## FePd4Cu (Cmmm)
r²SCAN results
Re(ε) at 633 nm: -14
imaginary part of the relative permittivity at 633 nm: 23

## tetragonal Ti2Co2PdAl5 (P4/mbm, No. 127)
r²SCAN results
Re(ε) at 633 nm: -2.2
imaginary part of the relative permittivity at 633 nm: 20

## cubic YTiAl4 (F-43m, No. 216)
r²SCAN results
Re(ε) at 633 nm: 3.8
imaginary part of the relative permittivity at 633 nm: 30

## tetragonal Sc2CoIn (P4/mmm, No. 123)
r²SCAN results
Re(ε) at 633 nm: 7.4
imaginary part of the relative permittivity at 633 nm: 15

## tetragonal CaRhIrSn2 (P4/nmm, No. 129)
r²SCAN results
Re(ε) at 633 nm: -7.7
imaginary part of the relative permittivity at 633 nm: 13

## orthorhombic Sc2HfCu4Ge4 (Immm, No. 71)
r²SCAN results
Re(ε) at 633 nm: 9.6
imaginary part of the relative permittivity at 633 nm: 19

## trigonal MoPd2Au2 (P-3m1, No. 164)
r²SCAN results
Re(ε) at 633 nm: -8.5
imaginary part of the relative permittivity at 633 nm: 20

## rhombohedral Ag6Zn (R-3m, No. 166)
r²SCAN results
Re(ε) at 633 nm: -19
imaginary part of the relative permittivity at 633 nm: 1.8

## MnRh5In4 (P4/mmm)
r²SCAN results
Re(ε) at 633 nm: -1.7
imaginary part of the relative permittivity at 633 nm: 20

## hexagonal Y3Mg3Pt2Au (P-62m, No. 189)
r²SCAN results
Re(ε) at 633 nm: -1.9
imaginary part of the relative permittivity at 633 nm: 20

## CsCl-type MnHg (Pm-3m, No. 221)
r²SCAN results
Re(ε) at 633 nm: -3.0
imaginary part of the relative permittivity at 633 nm: 9.4

## rhombohedral ThPtAl4Ge2 (R-3m, No. 166)
r²SCAN results
Re(ε) at 633 nm: 11
imaginary part of the relative permittivity at 633 nm: 24